DFT results

- LaLuS2 (space group R-3m, rhombohedral): SevenNet-l3i5 (machine-learned potential) average volume per atom 22.3 Å³/atom
- amorphous Al–Hf–Y–O (18.8 at.% Al, 12.4 at.% Hf, 6.4 at.% Y and 62.5 at.% O): r2SCAN+rVV10 (remark: a learned potential made the glass) mass density (ρ) 5.97 g/cm³